First-principles data

- ZrNBr(0001) surface in R-3m, rhombohedral: r²SCAN+D4 surface ionisation energy 6.50 eV
- Na2Li2B2O5 in Cmcm, (110) surface, ending in half a plane of Na over Na, from the bulk band edges: r2SCAN meta-GGA surface ionisation energy 4.59 eV
- tetragonal BaTiO3 in P4mm, (110) surface, ending in half a plane of O over BaTiO, from the bulk band edges: HSE06 hybrid DFT surface ionisation energy 6.74 eV
- Zn2SnSiAs4 in I-4, (101) surface, ending in half a plane of Zn over As, from the bulk band edges: r2SCAN meta-GGA surface ionisation energy 5.02 eV
- Li2SeO4·H2O in P21, (001) surface, ending in H over O, from the bulk band edges: r2SCAN meta-GGA surface ionisation energy 7.84 eV
- Ba2TmNbO6 in Fm-3m, (100) surface, ending in TmNbO4 over O, from the bulk band edges: r2SCAN meta-GGA (remark: 4f levels left out) surface ionisation energy 5.72 eV
- ZrMgO₃(11-20) surface in R3c, rhombohedral, outermost layer O, subsurface 2 O, from the bulk band edges: r2SCAN meta-GGA surface ionisation energy 7.58 eV
- In₂Zn₅Ba₃O₁₁(110) surface in F-43m, cubic, outermost layer ZnO₂ (out of Zn₃InO₆), subsurface 2 Ba, O, Zn₂InO₄ (out of Zn₃InO₆) and Ba₂Zn₄In₂O₈, from the bulk band edges: HSE06 hybrid DFT surface ionisation energy 6.10 eV
- Li2SnTeO6 in Pnn2, (010) surface, ending in O over 2 O, from the bulk band edges: r2SCAN meta-GGA surface ionisation energy 8.09 eV
- Al₂MnSe₂S₂(010) surface in C2, monoclinic, outermost layer half a layer of Al, subsurface 2 Se, from the bulk band edges: HSE06 hybrid DFT surface ionisation energy 7.97 eV
- SnAg₂SrSe₃S(1-11) surface in P1, triclinic, outermost layer SeS, subsurface SrAg₂Sn, from the bulk band edges: HSE06 hybrid DFT surface ionisation energy 5.24 eV
- Al₂Cu₂TeS₃(20-1) surface in C2, monoclinic, outermost layer Cu, subsurface S, from the bulk band edges: r2SCAN meta-GGA surface ionisation energy 5.30 eV
- alpha-MgSO₄(111) surface, outermost layer half a layer of Mg, subsurface O, 2 O, S and MgO, from the bulk band edges: r2SCAN meta-GGA surface ionisation energy 8.39 eV
- CrAlMnO₄ spinel(110) surface in Imma, orthorhombic, outermost layer half a layer of Mn, subsurface 2 O, from the bulk band edges: HSE06 hybrid DFT surface ionisation energy 5.40 eV
- NaKGeO₃(110) surface in Pna2₁, orthorhombic, outermost layer Na, subsurface KO, from the bulk band edges: HSE06 hybrid DFT surface ionisation energy 5.23 eV
- Hf₄Ca₄O₁₁(010) surface in Pm, monoclinic, outermost layer 2 O, subsurface 2 Hf, 2 O and Ca₂O₂, from the bulk band edges: r2SCAN meta-GGA surface ionisation energy 2.50 eV